Crystal; Symmetry; System; Method; Remark; Result
Te₂Se; P6₃mc, #186; +3% uniaxial strain along [1-100]; DFT (LDA); -; lowest optical phonon at the zone centre (negative if imaginary) 26.94 cm⁻¹
ErNa₃Cl₆; P2₁/c, #14; -; r²SCAN+rVV10; -; "percent change of axes for 1 percent of volume (a) 0.44; percent change of axes for 1 percent of volume (b) 0.19; percent change of axes for 1 percent of volume (c) 0.43"
delafossite ScAgO₂; -; F-for-O substitution (F_O); DFT-HSE06; -; "transition level above valence band (+1/0) 2.91 eV; transition level below conduction band (+1/0) 0.60 eV; transition level above valence band (0/-1) 3.13 eV; transition level below conduction band (0/-1) 0.39 eV"
RbSbP2S6; P21; -; r²SCAN+rVV10; -; theoretical band gap 2.5 eV
BaSnTeO6; P-6c2; on the lattice of BaGeTeO6; DFT-r2SCAN; -; "lowest optical phonon at the zone centre (negative if imaginary) 58.54 cm⁻¹; mean electronic relative permittivity 3.209; long-wavelength refractive index (mean over directions) 1.792; birefringence (extraordinary less ordinary index) -0.064"
InGd₃; Pm-3m, #221; -; DFT-r2SCAN; -; "reflectance (450 nm) 48 %; reflectance (550 nm) 53 %; reflectance (633 nm) 59 %; reflectance (650 nm) 60 %"
VCrF₅; C2/c, #15; -; r²SCAN+U; -; "electrons per atom (filled shells, Cr 3d) 4.2; band centre from the valence band top (filled shells, Cr 3d) -1.51 eV; electrons per atom (filled shells, V 3d) 2.9; band centre from the valence band top (filled shells, V 3d) -3.57 eV; electrons per atom (filled shells, F 2p) 5.6; band centre from the valence band top (filled shells, F 2p) -6.20 eV"
Ga₂IrRhBa; I-4m2, #119; -; DFT (LDA); -; volume 19 Å³/atom
PtSrF₆; R-3m, #166; -; DFT-r2SCAN; "has imaginary modes; without LO-TO splitting"; top optical phonon 621 cm-1
In₂S₃ (indium(III) sulfide); Cmc2₁, #36; at 300 K; r²SCAN+rVV10; -; "median free path (heat carriers) 58 nm; median speed (heat carriers) 1.9 km/s; median lifetime (heat carriers) 21 ps"
TlNaSO₄; P31c, #159; -; DFT-r2SCAN; -; "field gradient Vzz (Na) 0.25 ×10²¹ V/m²; field gradient's asymmetry (Na) 0.00; quadrupole coupling size (Na) 0.617 MHz; highest NQR line (Na) 0.309 MHz; field gradient Vzz (Tl) -8.96 ×10²¹ V/m²; field gradient's asymmetry (Tl) 0.00"
Zn₃MgO₄; Pmc2₁, #26; -; DFT (LDA); -; mean electron mass 0.22 m_e
Na2LaSbTe4; P2/m; -; HSEsol; -; theoretical band gap 1.3 eV
TaCu₂Se₄; P-42m, #111; -; r²SCAN+rVV10; -; "mean Bader basin volume (Cu) 14.5 Å³; mean Bader basin volume (Ta) 15.1 Å³; mean Bader basin volume (Se) 31.1 Å³"
GaPtCa; Pnma, #62; no spin; DFT-r2SCAN; -; energy of formation -1.0 eV/atom
Al₂PdNiMg₄; P-6m2, #187; 1 + 1 superlattice; DFT-r2SCAN; -; energy of formation -0.4 eV/atom
Ga₂ZnRh₃; P-3m1, #164; -; DFT-r2SCAN; -; states at the Fermi level 0.22 per eV per atom
Zr₄YN₄; C2/m, #12; -; PBEsol with the coupling to phonons; -; Sommerfeld coefficient γ 14.25 mJ/(mol K²)
CsTi₃Si₂O₂₅P₆; C2/c, #15; -; DFT-HSE06; -; theoretical least direct gap 1.49 eV
YBaKBr₆; P-31c, #163; -; r²SCAN+rVV10; -; "energy above hull 62 meV/atom; cohesive energy 4.02 eV/atom; density 3.59 g/cm³"
Fe₈La₃B₆; Fmmm, #69; -; DFT-r2SCAN; -; "mean Bader basin volume (La) 19.2 Å³; mean Bader basin volume (Fe) 11.9 Å³; mean Bader basin volume (B) 10.8 Å³"
amorphous Ge19S59Te22; -; -; r²SCAN with HSE06's shift; a learned potential made the glass; refractive index at 1550 nm 2.484
HfAl₂Sr₃O₈; P-3m1, #164; -; DFT-r2SCAN; -; "energy above hull 68 meV/atom; cohesive energy 6.31 eV/atom; density 5.35 g/cm³; formation energy with spin-orbit coupling -3.332 eV/atom"
SnBaSi₃O₉; P-6c2, #188; conduction electrons; HSE06 + SOC; -; "Seebeck coefficient at 600 K (doping 1e+18 per cm³) -496 μV/K; Seebeck coefficient at 600 K (doping 1e+19 per cm³) -300 μV/K; Seebeck coefficient at 600 K (doping 1e+20 per cm³) -125 μV/K"